Compound; Symmetry; System; Theory; Result
P6 S18 Zn4; C2/m, no. 12; p-type carriers; HSE06+SOC; "Seebeck coefficient at 300 K (doping 1e+18 per cm³) 593 μV/K; Seebeck coefficient at 300 K (doping 1e+19 per cm³) 395 μV/K; Seebeck coefficient at 300 K (doping 1e+20 per cm³) 202 μV/K; Seebeck coefficient at 300 K (doping 1e+21 per cm³) 44 μV/K"
Ba1 Na2 O6 Si2; P2₁, no. 4; conduction electrons; r2SCAN+SOC; "Seebeck coefficient at 300 K (doping 1e+18 per cm³) -394 μV/K; Seebeck coefficient at 300 K (doping 1e+19 per cm³) -204 μV/K; Seebeck coefficient at 300 K (doping 1e+20 per cm³) -64 μV/K"